Crystal  Symmetry  Method  Result
Mn₆RuPtO₂  #123  DFT (PBEsol)  volume of the conventional unit cell 117.8 Å³; number of formula units Z 1
Cs₂CrTiN₄  #216  r2SCAN+rVV10  conventional cell volume (32 atoms) 582.7 Å³
nickel diantimonide  #205  SevenNet-0 (machine-learned potential)  volume of the unit cell 252.3 Å³; number of atoms in the cell 12; volume per atom 21.02 Å³
ZrSeTe  #12  r2SCAN+D3(BJ)  cell volume 341.5 Å³; number of atoms in the cell 12
anatase-type SnO2  I41/amd  MS-PBEl  unit-cell volume (12 atoms) 167.6 Å³
PmPo  Fm-3m  r2SCAN+rVV10  volume of the unit cell (8 atoms) 266.5 Å³
TiMoTc₂  #225  r2SCAN meta-GGA  cell volume 237.6 Å³; number of formula units Z 4
Mg₂Ir₂B  #71  r2SCAN meta-GGA  unit-cell volume 144.5 Å³; number of formula units Z 2; volume per atom 14.45 Å³